Computed values

| crystal | space group | functional | result |
|---|---|---|---|
| Y₇Ir₂S₂ | Imm2, #44 | r²SCAN | ħω_p 1.40 eV; Fermi-surface rms average of vF 1.84 ×10⁵ m/s; λ × ρ0 51.3 ×10⁻¹⁶ Ω m²; minimum plasma frequency 0.75 eV; maximum plasma energy ħω_p 1.98 eV; ρλ product along the best axis 28.4 ×10⁻¹⁶ Ω m² |
| YTe₂ | C2/m, #12 | r2SCAN+rVV10 | ħω_p 0.93 eV; Fermi-surface rms average of vF 3.07 ×10⁵ m/s; λ × ρ0 188 ×10⁻¹⁶ Ω m²; minimum plasma frequency 0.48 eV; maximum plasma energy ħω_p 1.13 eV; ρλ product along the best axis 137 ×10⁻¹⁶ Ω m² |
| TaPd₁₄Cu | P4/mmm, #123 | r²SCAN | ħω_p 4.11 eV; Fermi-surface rms average of vF 3.50 ×10⁵ m/s; λ × ρ0 12.1 ×10⁻¹⁶ Ω m²; minimum plasma frequency 3.60 eV; maximum plasma energy ħω_p 4.34 eV; ρλ product along the best axis 11.3 ×10⁻¹⁶ Ω m² |
| Mo₃CrGa₂C₂ | P3m1, #156 | r²SCAN | ħω_p 3.74 eV; Fermi-surface rms average of vF 4.11 ×10⁵ m/s; λ × ρ0 15.6 ×10⁻¹⁶ Ω m²; minimum plasma frequency 1.43 eV; maximum plasma energy ħω_p 4.47 eV; ρλ product along the best axis 11.2 ×10⁻¹⁶ Ω m² |
| ZrIrPtCu | Pmmm, #47 | r²SCAN | ħω_p 3.27 eV; Fermi-surface rms average of vF 5.34 ×10⁵ m/s; λ × ρ0 28.8 ×10⁻¹⁶ Ω m²; minimum plasma frequency 3.15 eV; maximum plasma energy ħω_p 3.35 eV; ρλ product along the best axis 26.1 ×10⁻¹⁶ Ω m² |
| Y₄Rh₃Ir | P4/mmm, #123 | r²SCAN | ħω_p 3.98 eV; Fermi-surface rms average of vF 5.50 ×10⁵ m/s; λ × ρ0 18.9 ×10⁻¹⁶ Ω m²; minimum plasma frequency 3.97 eV; maximum plasma energy ħω_p 4.00 eV; ρλ product along the best axis 18.7 ×10⁻¹⁶ Ω m² |
| ZrRhCuSn | F4̄3m, #216 | r²SCAN | ħω_p 1.11 eV; Fermi-surface rms average of vF 1.96 ×10⁵ m/s; λ × ρ0 81.4 ×10⁻¹⁶ Ω m² |
| AgPd₄Se₈ | F4̄3m, #216 | r²SCAN | ħω_p 2.42 eV; Fermi-surface rms average of vF 3.34 ×10⁵ m/s; λ × ρ0 29.6 ×10⁻¹⁶ Ω m² |
| Hf₃FeCo₈ | R3m, #160 | r²SCAN | ħω_p 2.96 eV; Fermi-surface rms average of vF 2.65 ×10⁵ m/s; λ × ρ0 17.6 ×10⁻¹⁶ Ω m²; minimum plasma frequency 2.83 eV; maximum plasma energy ħω_p 3.03 eV; ρλ product along the best axis 16.9 ×10⁻¹⁶ Ω m² |
| V₂CoPd₉ | P4/mmm, #123 | r²SCAN | ħω_p 3.35 eV; Fermi-surface rms average of vF 2.51 ×10⁵ m/s; λ × ρ0 12.2 ×10⁻¹⁶ Ω m²; minimum plasma frequency 2.02 eV; maximum plasma energy ħω_p 3.84 eV; ρλ product along the best axis 9.44 ×10⁻¹⁶ Ω m² |
| V₂IrC | P6₃/mmc, #194 | r²SCAN | ħω_p 4.62 eV; Fermi-surface rms average of vF 3.83 ×10⁵ m/s; λ × ρ0 9.93 ×10⁻¹⁶ Ω m²; minimum plasma frequency 3.75 eV; maximum plasma energy ħω_p 4.99 eV; ρλ product along the best axis 8.68 ×10⁻¹⁶ Ω m² |
| HfNi₅ | F4̄3m, #216 | r²SCAN | ħω_p 2.84 eV; Fermi-surface rms average of vF 2.22 ×10⁵ m/s; λ × ρ0 16.8 ×10⁻¹⁶ Ω m²; charge-current spin polarization Pj 17 % |
| Y₄Pd₁₅Sb | P4/mmm, #123 | r²SCAN | ħω_p 3.38 eV; Fermi-surface rms average of vF 5.74 ×10⁵ m/s; λ × ρ0 26.4 ×10⁻¹⁶ Ω m²; minimum plasma frequency 2.95 eV; maximum plasma energy ħω_p 3.58 eV; ρλ product along the best axis 23.4 ×10⁻¹⁶ Ω m² |
| Co₄As₃S₅ | R3, #146 | r²SCAN | ħω_p 1.37 eV; Fermi-surface rms average of vF 1.87 ×10⁵ m/s; λ × ρ0 54.2 ×10⁻¹⁶ Ω m²; minimum plasma frequency 1.15 eV; maximum plasma energy ħω_p 1.47 eV; ρλ product along the best axis 49.5 ×10⁻¹⁶ Ω m² |
| Mg₅In | Cm, #8 | r²SCAN | ħω_p 6.67 eV; Fermi-surface rms average of vF 10.3 ×10⁵ m/s; λ × ρ0 12.2 ×10⁻¹⁶ Ω m²; minimum plasma frequency 6.25 eV; maximum plasma energy ħω_p 7.15 eV; ρλ product along the best axis 10.8 ×10⁻¹⁶ Ω m² |
| MgRhBi₂ | P3̄m1, #164 | r²SCAN | ħω_p 4.71 eV; Fermi-surface rms average of vF 7.29 ×10⁵ m/s; λ × ρ0 17.2 ×10⁻¹⁶ Ω m²; minimum plasma frequency 3.31 eV; maximum plasma energy ħω_p 5.27 eV; ρλ product along the best axis 13.8 ×10⁻¹⁶ Ω m² |